UWB4 (Pbam, No. 55) was studied in DFT (r2SCAN), where its volume of the unit cell equals 253.9 Å³, its number of formula units Z equals 4 and its volume per atom equals 10.58 Å³.